Calculated properties

1. monoclinic Hg8In (space group C2/m, No. 12): vdW-DF-cx magnetic moment 0.00 μB per formula unit
2. CaIr2O6 (space group P-31m): PBEsol (remark: other calculations of this phase find no net moment) magnetic moment 1.97 μB per formula unit
3. Zn3(BO3)2 (space group Pnnm): r2SCAN magnetic moment 0.00 μB per formula unit
4. Bi3TaO7 (space group P-1): r2SCAN magnetic moment 0.00 μB per formula unit
5. tetragonal CoF6FeNa (space group P42nm, No. 102): r2SCAN (remark: another spin order may be lower) magnetic moment 2.00 μB per formula unit
6. LaSc3Se6 (space group P21/m): r2SCAN magnetic moment 0.00 μB per formula unit
7. YMn3Ni2 (space group P6/mmm): PBEsol (remark: not the ground state) magnetic moment 3.45 μB per formula unit
8. tetragonal CuH2Rh (space group P4/mmm, No. 123): r2SCAN magnetic moment 0.00 μB per formula unit